Simulation summary

crystal, symmetry, system, theory, remark, surface formation energy [J m⁻²]
Sc4SbBi3(110) surface, "P2/c, no. 13", 10.6 Å film, DFT (LDA), doubtful: it includes the strain energy of another functional's geometry, 1.0
CsH2N(110) surface, "P2_1/m, no. 11", 9.6 Å film, DFT-HSE06, -, 0.0
TaGe, Pnma, (210) surface, DFT-r2SCAN, -, 0.8
RbH2PO2, Pnma, "(001) surface, ending in 2 H over Rb", DFT-r2SCAN, -, 0.1
MgCs2Cl4(101) surface, "Pnma, no. 62", "top layer 2 Cl, then Cs and Cl", r2SCAN+rVV10, -, 0.2
PdSnSe3, C2/m, (401) surface, r2SCAN+rVV10, -, 0.2
NbSc2MgO5N(011) surface, "P1, no. 1", -, DFT-r2SCAN, -, 1.5
AgHg2AlTe4, I-42m, "(110) surface, ending in half a plane of Hg over Te", r2SCAN+rVV10, -, 0.4
defect chalcopyrite Ga2CdTe4(101) surface, -, -, r2SCAN+rVV10, may be polar, 0.5
CdHg2Ag2Te4(102) surface, "I-42m, no. 121", -, r2SCAN+rVV10, -, 0.3
AlAu4Pd(010) surface, "Amm2, no. 38", 4.0 Å film, SevenNet-0 (machine-learned potential), -, 0.9
CaLaPd4Ga2, P-6m2, "(11-20) surface, 8.7 Å film", WC, doubtful: it includes the strain energy of another functional's geometry, 1.3
MoBe15O16(041) surface, "Cm, no. 8", -, DFT-r2SCAN, may be polar, 0.9
CdPo, Pnnm, (110) surface, DFT-r2SCAN, -, 0.2
BiLi2RbCl6(11-20) surface, "R-3, no. 148", 9.9 Å film, vdW-DF-cx, -, 0.3
Ru4V3Si(10-10) surface, "R-3m, no. 166", -, DFT-r2SCAN, -, 2.6
AlPtNb(001) surface, "Cmcm, no. 63", -, DFT-r2SCAN, -, 2.3
TaKN2(101) surface, "I-42d, no. 122", -, DFT-r2SCAN, -, 1.6
Ru3Tc(0001) surface, "P6_3/mmc, no. 194", -, DFT-r2SCAN, -, 2.8
CaGe4O9(11-21) surface, "P321, no. 150", -, DFT-r2SCAN, -, 0.8
BiSbS3(301) surface, "Pnma, no. 62", -, r2SCAN+rVV10, -, 0.3
Cu3NiCo3(010) surface, "Imm2, no. 44", 5.2 Å film, DFT-r2SCAN, -, 2.2
AlCsTe2(010) surface, "C2/c, no. 15", -, DFT-r2SCAN, -, 0.1
NiAs-type IrSb(20-21) surface, -, -, DFT-r2SCAN, -, 1.0